Computed values

## Cu₂TeS₃ (No. 9)
DFT-r2SCAN results
remark: signs depend on the cell's orientation
second-harmonic generation coefficient d11: 179 pm/V
second-harmonic generation coefficient d12: -69.9 pm/V
second-harmonic generation coefficient d32: -46.3 pm/V
second-harmonic generation coefficient d31: 38.3 pm/V
second-harmonic generation coefficient d13: 36.9 pm/V
second-harmonic generation coefficient d33: -0.99 pm/V